Formula	Symmetry	Case	Functional	Remark	Result
Cs2VSe3	C2/m	(11-1) surface	DFT-r2SCAN	-	valence band maximum below the vacuum level 3.5 eV
ZrGeO4	I41/a	self-trapped hole	DFT-r2SCAN	-	stabilisation energy of the self-trapped state 0.47 eV; level energy relative to the VBM (E − E_VBM) 1.47 eV; energy cost of the lattice distortion 1.00 eV; activation energy for hopping 0.07 eV
AlB2-type TiB2	#191	-	DFT-r2SCAN	-	√⟨u²⟩ per Cartesian component for Ti at 0 K 0.034 Å; √⟨u²⟩ per Cartesian component for B at 0 K 0.050 Å
SrMg2Au4	#139	-	DFT-r2SCAN	-	width of the hyperbolic frequency range 0.00 eV; mean imaginary dielectric constant ε₂ due to interband transitions at wavelengths of 800 to 2500 nm 24
o-HfO2	#29	silicon at the hafnium position	DFT-HSE06	shallow levels aren't counted	upper limit of the stable charge-state range 1 e; most negative stable charge state -2 e
Fr2TlGdF6	#225	-	DFT-r2SCAN	-	magnetic polarization J 0.35 T
CsInSnBr6	#149	-	r2SCAN+rVV10	-	hull distance 70 meV/atom; crystal binding energy relative to isolated atoms 2.91 eV/atom; mass per unit volume 3.84 g/cc; formation energy E_f calculated with spin–orbit coupling (SOC) -1.148 eV/atom
BAs(110) [F-43m] on InGaAs2(112) [P-4m2] [zincblende (110)]	-	-	r2SCAN+rVV10	-	W_sep 1.36 J/m2; minimum atom–atom distance between film and substrate 2.06 Å; interfacial dipole shift 0.73 eV
C	#227	arsenic interstitial, in the growth that favours it most	r2SCAN with HSE06 band edges	-	ΔEf(q = +2) with the Fermi energy at the VBM 18.20 eV
BaEuAu2	#31	-	DFT-r2SCAN	-	plasma energy 2.35 eV; rms band velocity at the Fermi level 3.09 ×10⁵ m/s; interconnect figure of merit ρλ 30.5 ×10⁻¹⁶ Ω m²; plasma frequency along the direction where it is lowest 1.92 eV; maximum plasma energy ħω_p 2.65 eV; product of resistivity and electron mean free path along the most favourable axis 24.1 ×10⁻¹⁶ Ω m²
Co3MnO8	#166	at 300 K	r2SCAN+U+rVV10	-	median group velocity of heat-carrying phonons along the direction of highest thermal conductivity 4.4 km s⁻¹; median lifetime of heat-carrying phonons along the direction of highest thermal conductivity 21 ps
HfTi2AlN	#123	-	DFT-r2SCAN	-	bare intraband plasma frequency ħω_p 2.03 eV; smallest principal Drude plasma energy ħω_p 1.87 eV; lowest bulk plasmon energy 17.26 eV; solar absorptance at zero transmittance 48 %; visible light transmission (VLT) through a 10 nm film 20 %; width of the hyperbolic frequency range 0.00 eV
RbLiPbS2	#12	-	DFT-HSE06	-	calculated direct band gap 2.55 eV; bandgap calculated with spin–orbit coupling (SOC) 2.36 eV; calculated SOC-corrected minimum direct gap 2.40 eV
Rb3AuTe2	#167	-	DFT-HSE06	-	calculated VBM–CBM gap 2.9 eV
Ta4MnGe	P4/mcc	-	DFT-r2SCAN	-	density of electronic states at εF 0.67 per eV per atom
TiSnO4	#65	-	DFT-HSE06	-	calculated VBM–CBM gap 3.4 eV
C19H12ClF3O3	#2	-	r2SCAN+rVV10	-	mean Bader effective charge QB of C 0.21 e; mean Bader effective charge QB of O -1.18 e; mean Bader effective charge QB of Cl -0.25 e; mean Bader effective charge QB of F -0.68 e
Zn3Te2Se	#9	tellurium on the zinc site, site 4a at 0.03 0.42 0.02	DFT-HSE06	-	(+1/+2) CTL above the VBM 0.24 eV; (+1/+2) CTL below the CBM 1.99 eV; (0/+1) CTL above the VBM 0.69 eV; (0/+1) CTL below the CBM 1.54 eV; (-1/0) CTL above the VBM 1.48 eV; (-1/0) CTL below the CBM 0.74 eV
Rb2CdSiS4	#70	-	r2SCAN+rVV10	-	hull distance 81 meV/atom; crystal binding energy relative to isolated atoms 3.62 eV/atom; mass per unit volume 3.12 g/cc
Ba3CaPt2O9	#164	-	DFT-r2SCAN	-	bulk modulus B 134 GPa
Na8Ga2O7	P21/c	Si on Ga's site, site 4e at 0.41 0.2 0.23	DFT-HSE06	-	(0/+1) CTL above the VBM 3.90 eV; (0/+1) CTL below the CBM 0.07 eV
BaAg2InSe4	#121	-	r2SCAN+rVV10	-	formation enthalpy -0.9 eV/atom
Hf2ZrPt4Sb4	#121	arsenic at the antimony position, site 4e at 0 0 0.27, in the growth that favours it most	r2SCAN with HSE06 band edges	-	energy of defect formation with the Fermi level at the gap centre 0.59 eV
Cr3HfV2Te6	#162	-	DFT-r2SCAN	-	self-consistent r2SCAN anisotropy field -7.2 T; hardness parameter κ from self-consistent r2SCAN calculations 0.00; theoretical limit of the maximum energy product (self-consistent r2SCAN) 0 kJ/m³; r2SCAN saturation magnetization μ_0M_s 0.33 T
Be2Ge2As3P	#5	(11-1)-oriented surface, BeAs-terminated, with GeAs beneath, from the bulk band edges	DFT-r2SCAN	-	surface electron affinity χ 4.2 eV
Zr2Pd2InBi	#122	-	DFT-r2SCAN	-	√⟨u²⟩ per Cartesian component for Zr at 298 K 0.071 Å; √⟨u²⟩ per Cartesian component for Pd at 298 K 0.075 Å; √⟨u²⟩ per Cartesian component for In at 298 K 0.076 Å; √⟨u²⟩ per Cartesian component for Bi at 298 K 0.073 Å
Mg4Pt3Al	#123	on the lattice of Mg4Pt3In	vdW-DF-cx	-	calculated VBM–CBM gap 0.0 eV
Ta2Te3	#12	at 600 K	r2SCAN+rVV10	-	Λ_median of heat-carrying phonons 32 nm; median group velocity of heat-carrying phonons 2.0 km s⁻¹; τ_median of heat-conducting phonons 15 ps
Ti2W10Al3Cu	#42	+1.5% biaxial strain in the (001) plane	PBEsol+DMFT	-	largest long-lived d-shell local moment in the paramagnetic state 0.127 Bohr magnetons; largest equal-time local magnetic moment of any d shell 1.595 Bohr magnetons; effective mass enhancement 1.028
C4S6	#14	-2% biaxial strain in the (010) plane	DD-RSH-CAM	-	calculated VBM–CBM gap 3.3 eV
PrFe4P12	#204	-	DFT-r2SCAN	-	G-modulus 130 GPa; elastic modulus (E) 308 GPa; Poisson's ratio 0.19; mass per unit volume 5.16 g/cc; bulk modulus −V(∂P/∂V) 165 GPa; universal anisotropy factor AU 0.01
C14H14Cl4O	P-1	-	r2SCAN+rVV10 shifted to the HSE06 gap	-	refractive index n (λ → ∞) 1.71; ε∞ 2.93; optical constant n at 589 nm 1.73; long-wavelength Δn 0.065; double refraction for 589 nm light 0.068; Abbe number Vd 59